We ran HSE06 hybrid DFT on the bismuth copper gallium selenide BiCu2GaSe4 (No. 121) and found that its calculated band gap is 0.82 eV.

When PtAsSe4 (No. 12) is calculated with r2SCAN+rVV10 (remark: metallic, and in good metals electrons carry most of the heat), the B/G ratio is 1.73, the v_l is 2.89 km s⁻¹, the shear-wave speed c_s is 1.65 km s⁻¹, the v_m is 1.84 km s⁻¹, the Debye characteristic temperature is 194 K and the κ_ph,min is 0.44 W m-1 K-1.

We ran r2SCAN+rVV10 on C10H6N6O3 (No. 2) and found that its effective mass of holes at 8° to the a-axis is 5.8 m_0 and its effective mass of holes at 8° to the b-axis is 9.5 m_0.

When CaSn4 (Cmcm) is calculated with r2SCAN meta-GGA, the net magnetic moment μ is 0.00 μB per atom.

When BaIn5 intermetallic (No. 65) is calculated with r2SCAN meta-GGA, the absorptive part of the interband relative permittivity at 3 eV is 11 and the absorptive part of the interband relative permittivity at 5 eV is 2.9.

When Sc2HgTl (Fm-3m) is calculated with r2SCAN meta-GGA, the absorptive part of the interband relative permittivity at 0.5 eV is 55, the absorptive part of the interband relative permittivity at 0.75 eV is 28, the absorptive part of the interband relative permittivity at 1 eV is 32, the absorptive part of the interband relative permittivity at 1.25 eV is 24, the absorptive part of the interband relative permittivity at 1.5 eV is 20 and the absorptive part of the interband relative permittivity at 2 eV is 19.

We ran r2SCAN's bands fitted to HSE06's (with spin-orbit coupling) on scheelite-type PbWO4 (temperature: 900, bands: hse06, carriers: electrons, doping: 19) and found that its bandgap of the input band structure (HSE06 with SOC) is 4.17 eV.

When Zr2Pd3Ag intermetallic (No. 99) is calculated with DFT-LDA, the N(E) within ~0.4 eV of E_F is 0.454 states/eV per atom.

When V6FeSn intermetallic (No. 200) is calculated with r2SCAN meta-GGA, the average Bader volume of V is 12.3 Å3, the average Bader volume of Fe is 16.2 Å3 and the average Bader volume of Sn is 21.2 Å3.

When ZnCoTi(PO4)3 (No. 161) (T = 300 K) is calculated with r2SCAN+U, the median free path of the heat carriers is 16 nm, the median group velocity v_g of the heat carriers is 3.6 km s⁻¹ and the κ-weighted median phonon relaxation time is 3.7 ps.

When CaLa2Ir (R3m) is calculated with r2SCAN meta-GGA, the shortest La–Ir distance is 2.86 Å and the shortest Ca–La distance is 4.18 Å.

We ran WC on Sr2PtAl intermetallic (No. 160) and found that its N(E) within ~0.2 eV of E_F is 0.808 states/eV per atom and its average electron speed at the Fermi level is 4.187 10⁵ m/s.

When the lead scandium tantalum oxide Pb2ScTaO6 (No. 25) (in the unit cell of Pb2FeTaO6) is calculated with HSE06 hybrid DFT, the calculated band gap is 3.58 eV.

When CaLaPtCu intermetallic (No. 38) is calculated with r2SCAN meta-GGA, the elastic modulus c11 is 100 GPa, the elastic modulus c12 is 55.3 GPa, the elastic modulus c13 is 48.4 GPa, the elastic modulus c22 is 90.3 GPa, the elastic modulus c23 is 40.4 GPa and the elastic modulus c33 is 78.3 GPa.

When the potassium copper hydride K3CuH4 (No. 59) is calculated with r2SCAN + spin-orbit coupling, the electronic band gap at the r2SCAN+SOC level is 2.64 eV.

We ran r2SCAN meta-GGA on CoNi2Zn intermetallic (No. 139) and found that its enthalpy of formation is -0.06 eV/atom.